First-principles data

When P4/nmm NaMgAs(001) on P-3m1 HfS2(0001) is calculated with r²SCAN+rVV10, the work of separation (WoS) is 0.476 J m⁻², the shortest interfacial contact distance is 2.90 angstrom and the interface dipole barrier is -2.20 eV.
When RuPd₃Co₂Si₃ [#38] is calculated with DFT (r2SCAN), the density ρ is 8.706 g/cm3, the average nearest-neighbour interatomic distance is 2.385 angstrom, the lattice parameter a is 3.623 angstrom, the lattice parameter b is 10.43 angstrom, the unit cell dimension c is 6.283 angstrom and the average of the 12 shortest interatomic distances from the Co site is 2.619 angstrom.
We ran r²SCANh on AgBiSCl₂ [#63] and found that its computed band gap E_g is 1.9 eV.
When PuMg₂Bi₂ [#164] is calculated with hybrid DFT (HSE06), the computed single-spin-channel band gap is 1.19 eV.